Simulation summary

compound; space group; functional; remark; result
orthorhombic Sc2FeRhGa4; Amm2; r²SCAN; -; calculated density 6.72 g/cc
triclinic LiCo(PO4)F; P-1; r²SCAN+U; -; "calculated density 3.50 g/cc; formation energy with respect to competing phases 18 meV/atom"
triclinic Y2GeTe4; P1; r²SCAN+rVV10; -; "calculated density 5.55 g/cc; formation energy with respect to competing phases 21 meV/atom; E_coh per atom 4.45 eV/atom"
tetragonal Zr5Si2Bi; I4/mcm; r²SCAN; -; "calculated density 7.25 g/cc; formation energy with respect to competing phases -12 meV/atom; E_coh per atom 5.78 eV/atom; density of states at the Fermi level 0.77 per eV per atom"
orthorhombic PdTe4; Pmna; r²SCAN+rVV10; -; "calculated density 7.29 g/cc; formation energy with respect to competing phases 69 meV/atom; E_coh per atom 3.03 eV/atom; density of states at the Fermi level 0.38 per eV per atom"
amorphous Si94Al6 oxynitride with 88% N; -; r²SCAN+rVV10; a learned potential made the glass; "mass density (ρ) 2.973 g/cc; Young's modulus 233.223 GPa; avg. CN of cations 4.008; mean bond length 1.739 Å; E_form -1.278 eV/atom"
orthorhombic MgGeAs2; P212121; r²SCAN+rVV10; -; "calculated density 4.01 g/cc; E_coh per atom 3.27 eV/atom"
tetragonal LiBaCdInSe4; I-4; r²SCAN; -; "calculated density 5.06 g/cc; formation energy with respect to competing phases 29 meV/atom; E_coh per atom 3.44 eV/atom"
monoclinic NbNi2Te3; P21/m; r²SCAN+rVV10; -; "calculated density 7.20 g/cc; formation energy with respect to competing phases -23 meV/atom; E_coh per atom 4.44 eV/atom; density of states at the Fermi level 0.42 per eV per atom"
tetragonal Li2Cu2O3; I4/mmm; r²SCAN; -; "calculated density 4.99 g/cc; E_coh per atom 3.99 eV/atom; density of states at the Fermi level 0.117 per eV per atom"
Co65B15Hf14Cr6 amorphous alloy; -; r²SCAN; a learned potential made the glass; mass density (ρ) 9.80 g/cc
rhombohedral LiTi2C; R3m; r²SCAN; -; "calculated density 3.104 g/cc; ⟨d_NN⟩ 2.337 Å; lattice parameter a 3.054 Å; cell length c 22.79 Å; average of the 12 shortest interatomic distances from the Li site 3.123 Å"